Simulation summary

YCo2Ga2 (space group P4/nmm) by r²SCAN => nearest-neighbour Co–Ga distance 2.34 Å, nearest-neighbour Y–Co distance 3.05 Å
YbNiIr (space group Imma) by r²SCAN => absolute value of the spin moment μ_S at the Yb site (SOC included) 0.19 Bohr magnetons, net μ_spin (SOC) 0.22 μB per formula unit
C5H5ClCuN3O2 (space group P21/c) by r2SCAN+rVV10 shifted to the HSE06 gap => calculated optical absorption onset relative to E_g 0.12 eV, absorption threshold for vertical transitions at α = 10 μm⁻¹ 3.72 eV, direct absorption coefficient at 589 nm 2.5 per μm, ideal solar cell efficiency for a 0.5 μm thick absorber with direct absorption only 20.4 %
melt-quenched amorphous Zn–Sn–Hf–O (16.7 at.% Zn, 15.6 at.% Sn, 6.6 at.% Hf and 61.1 at.% O) by r2SCAN+rVV10 (remark: a learned potential made the glass) => clamped-ion relative permittivity 4.29, static dielectric constant 16.8